Computed values

At the r2SCAN level, RhIn2Sn in #63 shows a ΔE_hull of 118 meV/atom, a cohesive energy Ec of 3.64 eV per atom, a total DOS at the Fermi energy of 0.33 per eV per atom, an unrenormalized Sommerfeld coefficient γ0 of 3.16 mJ/(mol K²), a density of 8.91 g/cc and a heat of formation with spin-orbit effects included of -0.266 eV per atom.
At the r2SCAN level, ZrFeIr4Zn2 in P4/mmm shows a ΔE_hull of 33 meV/atom, a cohesive energy Ec of 5.72 eV per atom, a total DOS at the Fermi energy of 0.20 per eV per atom, an unrenormalized Sommerfeld coefficient γ0 of 3.68 mJ/(mol K²), a density of 14.95 g/cc and a heat of formation with spin-orbit effects included of -0.471 eV per atom.
According to r²SCAN+rVV10, ScTa2S6 in #12 has a ΔE_hull of 23 meV/atom, a cohesive energy Ec of 5.78 eV per atom, a total DOS at the Fermi energy of 0.36 per eV per atom, an unrenormalized Sommerfeld coefficient γ0 of 7.56 mJ/(mol K²), a density of 5.35 g/cc and a heat of formation with spin-orbit effects included of -1.407 eV per atom.
At the r2SCAN level, La2CuAg3 in #25 shows a ΔE_hull of 21 meV/atom, a cohesive energy Ec of 3.65 eV per atom, a total DOS at the Fermi energy of 0.67 per eV per atom, an unrenormalized Sommerfeld coefficient γ0 of 9.48 mJ/(mol K²) and a density of 7.71 g/cc.
According to r²SCAN+rVV10, PdN2Se in #63 has a ΔE_hull of 118 meV/atom, a cohesive energy Ec of 4.28 eV per atom, a total DOS at the Fermi energy of 0.16 per eV per atom, an unrenormalized Sommerfeld coefficient γ0 of 1.48 mJ/(mol K²) and a density of 3.83 g/cc.
At the r2SCAN level, LaPtAg in #63 shows a ΔE_hull of 42 meV/atom, a cohesive energy Ec of 4.97 eV per atom, a total DOS at the Fermi energy of 0.51 per eV per atom, an unrenormalized Sommerfeld coefficient γ0 of 3.60 mJ/(mol K²), a density of 10.44 g/cc and a heat of formation with spin-orbit effects included of -0.780 eV per atom.
At the r2SCAN level, Mg3Au7 in C2/m shows a ΔE_hull of 13 meV/atom, a cohesive energy Ec of 3.35 eV per atom, a total DOS at the Fermi energy of 0.27 per eV per atom, an unrenormalized Sommerfeld coefficient γ0 of 6.3 mJ/(mol K²), a density of 13.9 g/cc and a heat of formation with spin-orbit effects included of -0.445 eV per atom.
According to r2SCAN, BaZnAl in P-6m2 has a ΔE_hull of 74 meV/atom, a cohesive energy Ec of 2.57 eV per atom, a total DOS at the Fermi energy of 0.70 per eV per atom, an unrenormalized Sommerfeld coefficient γ0 of 4.98 mJ/(mol K²) and a density of 4.24 g/cc.
According to r²SCAN+rVV10, AgBi4S7 in #8 has a ΔE_hull of 46 meV/atom, a cohesive energy Ec of 3.26 eV per atom, a total DOS at the Fermi energy of 0.36 per eV per atom, an unrenormalized Sommerfeld coefficient γ0 of 10.1 mJ/(mol K²), a density of 6.61 g/cc and a heat of formation with spin-orbit effects included of -0.246 eV per atom.
At the r2SCAN level, CoCuZnGa in P4mm shows a ΔE_hull of 73 meV/atom, a cohesive energy Ec of 3.31 eV per atom, a total DOS at the Fermi energy of 0.34 per eV per atom, an unrenormalized Sommerfeld coefficient γ0 of 3.20 mJ/(mol K²) and a density of 8.70 g/cc.
According to r2SCAN, Ta4W3Cr in #123 has a ΔE_hull of 46 meV/atom, a cohesive energy Ec of 7.44 eV per atom, a total DOS at the Fermi energy of 0.73 per eV per atom, an unrenormalized Sommerfeld coefficient γ0 of 13.76 mJ/(mol K²), a density of 16.84 g/cc and a heat of formation with spin-orbit effects included of -0.037 eV per atom.
At the r2SCAN level, Fe3Pd12Ag in #123 shows a ΔE_hull of 16 meV/atom, a cohesive energy Ec of 4.26 eV per atom, a total DOS at the Fermi energy of 0.68 per eV per atom, an unrenormalized Sommerfeld coefficient γ0 of 25.8 mJ/(mol K²) and a density of 11 g/cc.
At the r2SCAN level, Ca3Rh3Zn in #63 shows a ΔE_hull of 1 meV/atom, a cohesive energy Ec of 3.90 eV per atom, a total DOS at the Fermi energy of 0.38 per eV per atom, an unrenormalized Sommerfeld coefficient γ0 of 6.23 mJ/(mol K²) and a density of 5.61 g/cc.
At the r2SCAN level, YZrCu3 in #63 shows a ΔE_hull of 33 meV/atom, a cohesive energy Ec of 4.48 eV per atom, a total DOS at the Fermi energy of 0.70 per eV per atom, an unrenormalized Sommerfeld coefficient γ0 of 8.30 mJ/(mol K²) and a density of 6.91 g/cc.
At the r2SCAN level, Ca2ScInO in P4/mmm shows a ΔE_hull of 43 meV/atom, a cohesive energy Ec of 4.23 eV per atom, a total DOS at the Fermi energy of 0.13 per eV per atom, an unrenormalized Sommerfeld coefficient γ0 of 1.55 mJ/(mol K²) and a density of 4.09 g/cc.
At the r2SCAN level, Zr3Ni2Pd2Sb4 in #6 shows a ΔE_hull of 108 meV/atom, a cohesive energy Ec of 4.74 eV per atom, a total DOS at the Fermi energy of 0.29 per eV per atom, an unrenormalized Sommerfeld coefficient γ0 of 7.5 mJ/(mol K²), a density of 8.22 g/cc and a heat of formation with spin-orbit effects included of -0.670 eV per atom.